Calculations on Zr6ReBi2 in P-62m with GGA-PBEsol yield a magnetic moment of 0.00 μB per formula unit.
Calculations on NiSi2S5 in Cmcm with r2SCAN+rVV10 yield a magnetic moment of 0.00 μB per formula unit.
Calculations on Ba2GaGe in Amm2 with r²SCAN (remark: the magnetic order is undecided) yield a magnetic moment of 0.62 μB per formula unit.
Calculations on Ta4C2N in P63/mmc with r²SCAN yield a magnetic moment of 0.00 μB per formula unit.
Calculations on U2Pt2In in P4/mbm with GGA-PBEsol (remark: not the ground state) yield a magnetic moment of 3.42 μB per formula unit.
With GGA-PBEsol, we obtain for AgMnO2 in C2/m (remark: not the ground state) a magnetic moment of 3.95 μB per formula unit.
Calculations on Cu2CoCl4 in I-42m with r2SCAN+U yield a magnetic moment of 0.00 μB per formula unit.
Calculations on Sc4GaSbO in Cmcm with r²SCAN yield a magnetic moment of 1.43 μB per formula unit.